First-principles data

At the r²SCAN+U level, YbFe4Cm3O12 [Pm, no. 6] shows an onset of opposite-spin states below the top of the valence band of 0.05 eV and a fully spin-polarised energy range at the bottom of the conduction band of 2.18 eV. According to r²SCAN + spin-orbit coupling, CdBeSi2As4 [I-4, no. 82] has an intrinsic electrical conductivity divided by the relaxation time at 900 K of 0.0024 ×10¹⁸ per Ω m s. At the r2SCAN level, Lu2Ge2O7 [P41212] shows a maximum thickness-shear electromechanical coupling coefficient k² of 0.1 %, a maximum effective transverse piezoelectric coefficient e31,f of 0.11 C/m2 and an energy-harvesting figure of merit FOM_max of 0.1 GPa. According to r2SCAN, Ag2Ca2Ba [I4/mmm, no. 139] has an imaginary part of the interband dielectric function at 0.5 eV of 65, an imaginary part of the interband dielectric function at 0.75 eV of 44, an imaginary part of the interband dielectric function at 1 eV of 34, an imaginary part of the interband dielectric function at 1.25 eV of 30, an imaginary part of the interband dielectric function at 1.5 eV of 15 and an imaginary part of the interband dielectric function at 2 eV of 5.4. At the r²SCAN+rVV10 level, C14H9MnO7 [P-1] shows a mean atomic volume of 11.1 Å3/atom. At the PBEsol level, ordered Ge3.5Si1.5C2 [R3m, no. 160] shows a heat of formation of 0.50 eV/atom. According to r²SCAN+U, W10O29 [P2/m] has a net magnetic moment μ of 0.01 μB per atom. According to r2SCAN, a (0 1 0)-oriented ScBiO3 surface [C2/m, no. 12] (top layer ScBiO3, then ScBiO3) has an outward relaxation of surface Bi atoms relative to the slab center of -0.10 Å and an outward relaxation of surface Sc atoms relative to the slab center of -0.16 Å.